## SrGa<sub>2</sub>Si<sub>2</sub>O<sub>8</sub> in P2<sub>1</sub>/c, F<sub>O</sub>, site multiplicity 4, Wyckoff letter e, coordinates 0.27 0.64 0.01
r²SCAN with HSE06 band edges results
zero-phonon line energy E<sub>ZPL</sub> for capture of a hole by the defect with charge -1: 4.02 eV
d<sub>FC</sub> (hole capture, initial charge state -1): 2.81 eV
⟨ħω⟩ (h⁺ capture, initial q = -1): 35 meV
HR factor S, lower limit (h⁺ capture, charge state -1): 81.0
classical hole capture barrier from the configuration coordinate diagram (initial charge -1): 0.13 eV
PL band maximum ħω_max for radiative capture of a VBM hole in charge state -1: 1.21 eV

## ilmenite-type zinc metatitanate in R-3, H<sub>i</sub>
HSE06 results
zero-phonon line energy E<sub>ZPL</sub> for capture of a hole by the defect with charge 0: 3.99 eV
d<sub>FC</sub> (hole capture, initial charge state 0): 1.06 eV
⟨ħω⟩ (h⁺ capture, initial q = 0): 73 meV
HR factor S, lower limit (h⁺ capture, charge state 0): 14.6
classical hole capture barrier from the configuration coordinate diagram (initial charge 0): 2.01 eV
PL band maximum ħω_max for radiative capture of a VBM hole in charge state 0: 2.93 eV

## clinopyroxene magnesium metagermanate, Mg<sub>i</sub>
r²SCAN with HSE06 band edges results
remark: further charges may be stable
zero-phonon line energy E<sub>ZPL</sub> for capture of a hole by the defect with charge 0: 2.70 eV
d<sub>FC</sub> (hole capture, initial charge state 0): 1.32 eV
⟨ħω⟩ (h⁺ capture, initial q = 0): 66 meV
HR factor S, lower limit (h⁺ capture, charge state 0): 20.0
classical hole capture barrier from the configuration coordinate diagram (initial charge 0): 0.37 eV
PL band maximum ħω_max for radiative capture of a VBM hole in charge state 0: 1.39 eV

## SiSe<sub>2</sub> (silicon(IV) selenide) in P2<sub>1</sub>/c, Al<sub>Si</sub>, site multiplicity 4, Wyckoff letter e, coordinates 0.36 0.2 0.36
r²SCAN+rVV10 with HSE06 band edges results
remark: further charges may be stable
zero-phonon energy for electron capture at a centre of charge 0: 2.37 eV
relaxation energy for electron capture in charge state 0: 0.36 eV
mean phonon energy of the q → q − 1 electron-capture transition with q = 0: 37 meV
classical barrier for nonradiative electron capture in the 0 charge state: 2.77 eV
PL peak position for radiative electron capture by the 0 charge state: 2.00 eV
FWHM at 300 K of the luminescence from electron capture by a centre of charge 0: 0.35 eV

## Al<sub>2</sub>Mo<sub>3</sub>O<sub>12</sub> (aluminium molybdate) in Pbcn, Mg<sub>Al</sub>
r²SCAN with HSE06 band edges results
zero-phonon energy for electron capture at a centre of charge 0: 4.20 eV
relaxation energy for electron capture in charge state 0: 0.79 eV
mean phonon energy of the q → q − 1 electron-capture transition with q = 0: 81 meV
lower limit of the Huang-Rhys parameter for electron capture at q = 0: 9.8
classical barrier for nonradiative electron capture in the 0 charge state: 3.64 eV
PL peak position for radiative electron capture by the 0 charge state: 3.40 eV

## Zn<sub>3</sub>BeS<sub>4</sub> in I-42m, F<sub>S</sub>
r²SCAN with HSE06 band edges results
zero-phonon line energy E<sub>ZPL</sub> for capture of a hole by the defect with charge -1: 2.18 eV
d<sub>FC</sub> (hole capture, initial charge state -1): 1.01 eV
⟨ħω⟩ (h⁺ capture, initial q = -1): 24 meV
HR factor S, lower limit (h⁺ capture, charge state -1): 41.6
classical hole capture barrier from the configuration coordinate diagram (initial charge -1): 0.34 eV
PL band maximum ħω_max for radiative capture of a VBM hole in charge state -1: 1.17 eV

## monoclinic gallium sesquioxide, Cu<sub>i</sub>
HSE06 results
zero-phonon energy for electron capture at a centre of charge +2: 2.88 eV
relaxation energy for electron capture in charge state +2: 1.24 eV
mean phonon energy of the q → q − 1 electron-capture transition with q = +2: 60 meV
lower limit of the Huang-Rhys parameter for electron capture at q = +2: 20.7
classical barrier for nonradiative electron capture in the +2 charge state: 0.54 eV
PL peak position for radiative electron capture by the +2 charge state: 1.64 eV

## ordered W<sub>0.875</sub>Mo<sub>0.125</sub>Se<sub>2</sub> in P-6m2, Re<sub>Mo</sub>
r²SCAN+rVV10 with HSE06 band edges results
zero-phonon line energy E<sub>ZPL</sub> for capture of a hole by the defect with charge 0: 1.01 eV
d<sub>FC</sub> (hole capture, initial charge state 0): 0.20 eV
⟨ħω⟩ (h⁺ capture, initial q = 0): 16 meV
HR factor S, lower limit (h⁺ capture, charge state 0): 11.9
classical hole capture barrier from the configuration coordinate diagram (initial charge 0): 0.83 eV
PL band maximum ħω_max for radiative capture of a VBM hole in charge state 0: 0.81 eV

## C19H20O in Cmc21, H vacancy, site 8b at 0.09 0.03 0.13
r²SCAN+rVV10 with HSE06 band edges results
zero-phonon energy for electron capture at a centre of charge +1: 3.31 eV
relaxation energy for electron capture in charge state +1: 0.46 eV
mean phonon energy of the q → q − 1 electron-capture transition with q = +1: 117 meV
classical barrier for nonradiative electron capture in the +1 charge state: 4.47 eV
PL peak position for radiative electron capture by the +1 charge state: 2.86 eV
FWHM at 300 K of the luminescence from electron capture by a centre of charge +1: 0.55 eV

## Sr<sub>3</sub>MgPtO<sub>6</sub> in R-3c, F<sub>O</sub>
r²SCAN with HSE06 band edges results
zero-phonon energy for electron capture at a centre of charge +1: 2.29 eV
classical barrier for nonradiative electron capture in the +1 charge state: 0.13 eV

## wurtzite beryllium telluride, Te<sub>i</sub>
r²SCAN with HSE06 band edges results
zero-phonon line energy E<sub>ZPL</sub> for capture of a hole by the defect with charge -2: 2.18 eV
d<sub>FC</sub> (hole capture, initial charge state -2): 0.63 eV
⟨ħω⟩ (h⁺ capture, initial q = -2): 25 meV
classical hole capture barrier from the configuration coordinate diagram (initial charge -2): 0.96 eV
PL band maximum ħω_max for radiative capture of a VBM hole in charge state -2: 1.55 eV
emission linewidth at 300 K for hole capture by the -2 charge state: 0.44 eV

## Cu<sub>2</sub>GaBS<sub>4</sub> in I-4, Cr<sub>Cu</sub>, Wyck. 2a, frac. coords. 0 0 0
r²SCAN with HSE06 band edges results
zero-phonon energy for electron capture at a centre of charge +1: 2.06 eV
relaxation energy for electron capture in charge state +1: 0.15 eV
mean phonon energy of the q → q − 1 electron-capture transition with q = +1: 44 meV
lower limit of the Huang-Rhys parameter for electron capture at q = +1: 3.4
classical barrier for nonradiative electron capture in the +1 charge state: 6.08 eV
PL peak position for radiative electron capture by the +1 charge state: 1.91 eV

## Ba3MgSb2O9 in P63/mmc, Sb vacancy
r²SCAN with HSE06 band edges results
zero-phonon line energy E<sub>ZPL</sub> for capture of a hole by the defect with charge -2: 2.57 eV
d<sub>FC</sub> (hole capture, initial charge state -2): 1.62 eV
⟨ħω⟩ (h⁺ capture, initial q = -2): 27 meV
HR factor S, lower limit (h⁺ capture, charge state -2): 59.3
classical hole capture barrier from the configuration coordinate diagram (initial charge -2): 0.14 eV
PL band maximum ħω_max for radiative capture of a VBM hole in charge state -2: 0.95 eV

## SrZrO3 in Pnma, Sr on Zr's site
r²SCAN with HSE06 band edges results
remark: further charges may be stable
zero-phonon energy for electron capture at a centre of charge -1: 3.99 eV
relaxation energy for electron capture in charge state -1: 1.37 eV
mean phonon energy of the q → q − 1 electron-capture transition with q = -1: 53 meV
lower limit of the Huang-Rhys parameter for electron capture at q = -1: 25.7
classical barrier for nonradiative electron capture in the -1 charge state: 1.25 eV
PL peak position for radiative electron capture by the -1 charge state: 2.62 eV

## tetragonal zirconium(IV) oxide, Cu<sub>Zr</sub>
r²SCAN with HSE06 band edges results
zero-phonon energy for electron capture at a centre of charge -1: 3.66 eV
relaxation energy for electron capture in charge state -1: 0.89 eV
mean phonon energy of the q → q − 1 electron-capture transition with q = -1: 54 meV
lower limit of the Huang-Rhys parameter for electron capture at q = -1: 16.5
classical barrier for nonradiative electron capture in the -1 charge state: 2.18 eV
PL peak position for radiative electron capture by the -1 charge state: 2.78 eV

## AgZn<sub>2</sub>InS<sub>4</sub> in I-42m, Vac<sub>S</sub>
r²SCAN with HSE06 band edges results
zero-phonon energy for electron capture at a centre of charge +2: 1.20 eV
classical barrier for nonradiative electron capture in the +2 charge state: 0.01 eV

## CsTmZnSe3 in Cmcm, Zn on Tm's site
r²SCAN+rVV10 with HSE06 band edges results
zero-phonon energy for electron capture at a centre of charge 0: 2.22 eV
relaxation energy for electron capture in charge state 0: 0.80 eV
mean phonon energy of the q → q − 1 electron-capture transition with q = 0: 16 meV
lower limit of the Huang-Rhys parameter for electron capture at q = 0: 48.6
classical barrier for nonradiative electron capture in the 0 charge state: 0.63 eV
PL peak position for radiative electron capture by the 0 charge state: 1.42 eV

## orthorhombic perovskite barium metatitanate, Cl<sub>O</sub>, site multiplicity 4, Wyckoff letter e, coordinates 0.5 0.24 0.27
HSE06 results
remark: further charges may be stable; By its imaginary polar vibration the perfect crystal would distort at 0 K, and these numbers are for the undistorted form
zero-phonon line energy E<sub>ZPL</sub> for capture of a hole by the defect with charge 0: 3.36 eV
d<sub>FC</sub> (hole capture, initial charge state 0): 0.94 eV
⟨ħω⟩ (h⁺ capture, initial q = 0): 80 meV
HR factor S, lower limit (h⁺ capture, charge state 0): 11.7
classical hole capture barrier from the configuration coordinate diagram (initial charge 0): 1.55 eV
PL band maximum ħω_max for radiative capture of a VBM hole in charge state 0: 2.42 eV

## Ba<sub>2</sub>YTaO<sub>6</sub> (barium yttrium tantalate) in Fm-3m, N<sub>O</sub>
r²SCAN with HSE06 band edges results
remark: further charges may be stable; The perfect crystal gains by a distortion that a defect or a carrier set off in another calculation, so it is probably unstable at 0 K, and these numbers are for the undistorted form
zero-phonon energy for electron capture at a centre of charge 0: 3.07 eV
relaxation energy for electron capture in charge state 0: 1.28 eV
mean phonon energy of the q → q − 1 electron-capture transition with q = 0: 48 meV
lower limit of the Huang-Rhys parameter for electron capture at q = 0: 26.5
classical barrier for nonradiative electron capture in the 0 charge state: 0.63 eV
PL peak position for radiative electron capture by the 0 charge state: 1.80 eV

## Zn3Se2S in Cc, Se vacancy, site 4a at 0.38 0.25 0.63
r²SCAN with HSE06 band edges results
remark: further charges may be stable
zero-phonon energy for electron capture at a centre of charge +1: 1.68 eV
relaxation energy for electron capture in charge state +1: 1.17 eV
mean phonon energy of the q → q − 1 electron-capture transition with q = +1: 12 meV
lower limit of the Huang-Rhys parameter for electron capture at q = +1: 97.5
classical barrier for nonradiative electron capture in the +1 charge state: 0.05 eV

## LaY<sub>3</sub>O<sub>6</sub> in C2, N<sub>O</sub>, 4c (0.16, 0.41, 0.02)
r²SCAN with HSE06 band edges results
remark: further charges may be stable
zero-phonon energy for electron capture at a centre of charge 0: 2.89 eV

## TiSiO<sub>4</sub> (titanium orthosilicate) in F-43m, O<sub>i</sub>
r²SCAN with HSE06 band edges results
zero-phonon line energy E<sub>ZPL</sub> for capture of a hole by the defect with charge -1: 3.36 eV
d<sub>FC</sub> (hole capture, initial charge state -1): 2.56 eV

## Ba2TiO4 in P21/c, F on O's site, site 4e at 0.28 0.01 0.57
r²SCAN with HSE06 band edges results
remark: further charges may be stable
zero-phonon line energy E<sub>ZPL</sub> for capture of a hole by the defect with charge 0: 4.57 eV
d<sub>FC</sub> (hole capture, initial charge state 0): 1.46 eV
⟨ħω⟩ (h⁺ capture, initial q = 0): 52 meV
HR factor S, lower limit (h⁺ capture, charge state 0): 27.8
classical hole capture barrier from the configuration coordinate diagram (initial charge 0): 1.66 eV
PL band maximum ħω_max for radiative capture of a VBM hole in charge state 0: 3.11 eV

## C<sub>22</sub>H<sub>24</sub>N<sub>4</sub>O<sub>4</sub>Zn in P-1, Vac<sub>H</sub>, lattice site 2i, frac. coords [0.35, 0.5, 0.93]
r²SCAN+rVV10 with HSE06 band edges results
zero-phonon line energy E<sub>ZPL</sub> for capture of a hole by the defect with charge 0: 1.93 eV